Calculated properties

BiNaSe$_{2}$ in #160 by DFT-PBEsol → cell volume V (hexagonal axes) 400.8 Å³, number of formula units Z 3, volume per atom 33.40 Å³
P$_{2}$Sr$_{3}$ in #12 by r²SCAN+rVV10 → cell volume V 965.7 Å³, number of atoms in the cell 30, volume per atom 32.19 Å³
NiAlCrO4 in P21 by r²SCAN+U → cell volume V 276.1 Å³, number of formula units Z 4
Ga$_{5}$PtRh$_{4}$ in #123 by DFT-PBEsol → cell volume V (Z = 1) 136.9 Å³, volume per atom 13.69 Å³
CuNbF6 in P42/mcm by r²SCAN+rVV10 → cell volume V (16 atoms) 193.8 Å³
CaRu4Sb12 in Im-3 by DFT-PBEsol → cell volume V 797.6 Å³, number of formula units Z 2
HfPb$_{3}$Pt$_{12}$ in #123 by DFT-r2SCAN → cell volume V (16 atoms) 270.4 Å³, volume per atom 16.90 Å³
Al$_{2}$BiP in #122 by PET-MAD-S 1.6 (machine-learned potential) → cell volume V (Z = 4) 410.9 Å³
Y4AlSe2S in P2/m by DFT-r2SCAN → cell volume V (Z = 1) 193.6 Å³
FeO$_{6}$Pb$_{2}$Ta in #123 by DFT-PBE → cell volume V (Z = 1) 131.1 Å³
ScAlN2 in R3m by DFT-r2SCAN → cell volume V (hexagonal axes, 24 atoms) 297.4 Å³
Cu$_{2}$Li$_{4}$NbS$_{8}$V in #115 by DFT-HSE06 → cell volume V (16 atoms) 397.0 Å³
CdPb$_{4}$STe$_{4}$ in #166 by r²SCAN+rVV10 → cell volume V (hexagonal axes, Z = 3) 932.0 Å³
ordered In$_{0.5}$Al$_{0.5}$As$_{0.5}$P$_{0.5}$ in #31 by DFT (LDA) → cell volume V (8 atoms) 186.4 Å³, volume per atom 23.31 Å³
Ni$_{3}$P$_{4}$PdZr$_{3}$ in #6 by DFT-PBEsol → cell volume V (Z = 1) 163.9 Å³
CoLi$_{4}$N$_{2}$ in #25 by DFT-r2SCAN → cell volume V (7 atoms) 83.30 Å³
Nb$_{3}$Pt$_{2}$W$_{3}$ in #25 by r²SCAN+SOC → cell volume V (8 atoms) 131.4 Å³, volume per atom 16.42 Å³
alpha-Si$_{2}$W by WC → cell volume V 80.84 Å³, number of atoms in the cell 6
ordered Hf$_{0.5}$Zr$_{0.5}$S$_{3}$ in #6 by rev-vdW-DF2 → cell volume V (8 atoms) 164.4 Å³
AgAs$_{2}$Ga$_{3}$Te$_{2}$ in #115 by PET-OMAD-S (machine-learned potential) → cell volume V 209.7 Å³, number of atoms in the cell 8
Cu$_{2}$In$_{3}$Sn in #38 by PET-OMat-S (machine-learned potential) → cell volume V 257.7 Å³, number of formula units Z 2
YCuSe2 in P3m1 by DFT-HSE06 → cell volume V 93.84 Å³, number of formula units Z 1
orthorhombic B$_{4}$Fe by RPBE → cell volume V 72.49 Å³, number of formula units Z 2
AgAuNi$_{8}$ in #10 by SevenNet-l3i5 (machine-learned potential) → cell volume V (Z = 1) 125.2 Å³
Mg$_{3}$S$_{4}$Te$_{2}$Zn$_{3}$ in #156 by PET-OMat-S (machine-learned potential) → cell volume V 298.2 Å³, number of atoms in the cell 12, volume per atom 24.85 Å³
GdKNaO$_{5}$Ta in #129 by DFT-r2SCAN → cell volume V 263.7 Å³, number of atoms in the cell 18
ordered CdS$_{0.5}$Te$_{0.5}$ in #156 by Stillinger-Weber (force field) → cell volume V (4 atoms) 116.5 Å³, volume per atom 29.13 Å³
Ga$_{5}$Ti$_{4}$Zn in #83 by DFT-r2SCAN → cell volume V 153.3 Å³, number of formula units Z 1
NbW in #129 by MS1 → cell volume V (Z = 2) 66.35 Å³
Cs$_{2}$F$_{6}$InRb in #225 by TM → cell volume V (40 atoms) 834.2 Å³
Cs4Ge11Si12 in Pm-3n by r²SCAN+rVV10 → cell volume V (54 atoms) 1213 Å³
Ca$_{3}$H$_{2}$La$_{8}$N$_{9}$ in #12 by r²SCAN+rVV10 → cell volume V 781.9 Å³, number of formula units Z 2